Calculated properties

According to r2SCAN+U, NiSiF6 (R-3) has an average on-site IFC (Ni) of 222 N/m, an average on-site IFC (Si) of 617 N/m and an average on-site IFC (F) of 198 N/m. At the r2SCAN level, cesium arsenate (#62) shows an average on-site IFC (Cs) of 38 N/m, an average on-site IFC (As) of 760 N/m and an average on-site IFC (O) of 207 N/m. At the r2SCAN level, CrOSe (C2/m) shows an average on-site IFC (Cr) of 235 N/m, an average on-site IFC (O) of 186 N/m and an average on-site IFC (Se) of 147 N/m. At the r2SCAN+U level, La2TiVO6 (P21/c) shows an average on-site IFC (La) of 167 N/m, an average on-site IFC (Ti) of 331 N/m, an average on-site IFC (V) of 258 N/m and an average on-site IFC (O) of 163 N/m. According to r2SCAN, CuMgVO4 (#63) has an average on-site IFC (Cu) of 71 N/m, an average on-site IFC (Mg) of 133 N/m, an average on-site IFC (V) of 697 N/m and an average on-site IFC (O) of 231 N/m. According to r2SCAN+U, InVF3 (#221) has an average on-site IFC (In) of 25 N/m, an average on-site IFC (V) of 229 N/m and an average on-site IFC (F) of 79 N/m. According to r2SCAN, CsCl-type MgRh has an average on-site IFC (Mg) of 117 N/m and an average on-site IFC (Rh) of 120 N/m. According to r2SCAN, Mg5ZnO6 (#12) has an average on-site IFC (Mg) of 188 N/m, an average on-site IFC (Zn) of 150 N/m and an average on-site IFC (O) of 191 N/m. At the r2SCAN level, Nb3Al2N (#213) shows an average on-site IFC (Nb) of 230 N/m, an average on-site IFC (Al) of 153 N/m and an average on-site IFC (N) of 225 N/m. At the r2SCAN level, DyMoO4Cl (C2/m) shows an average on-site IFC (Dy) of 188 N/m, an average on-site IFC (Mo) of 972 N/m, an average on-site IFC (O) of 263 N/m and an average on-site IFC (Cl) of 70 N/m. At the r2SCAN level, wurtzite Ge0.5Si0.5 shows an average on-site IFC (Ge) of 201 N/m and an average on-site IFC (Si) of 206 N/m. At the r2SCAN+U level, SrFeAlO4 (#82) shows an average on-site IFC (Sr) of 94 N/m, an average on-site IFC (Fe) of 390 N/m, an average on-site IFC (Al) of 433 N/m and an average on-site IFC (O) of 233 N/m. At the r2SCAN level, Mg2GaVO6 (R3) shows an average on-site IFC (Mg) of 180 N/m, an average on-site IFC (Ga) of 290 N/m, an average on-site IFC (V) of 520 N/m and an average on-site IFC (O) of 232 N/m. At the r2SCAN level, CoAuS2 (#166) shows an average on-site IFC (Co) of 284 N/m, an average on-site IFC (Au) of 112 N/m and an average on-site IFC (S) of 227 N/m. At the r2SCAN+rVV10 level, indium monoselenide (#59) shows an average on-site IFC (In) of 88 N/m and an average on-site IFC (Se) of 99 N/m. According to r2SCAN, alpha-calcium pentafluoroaluminate has an average on-site IFC (Ca) of 158 N/m, an average on-site IFC (Al) of 395 N/m and an average on-site IFC (F) of 144 N/m.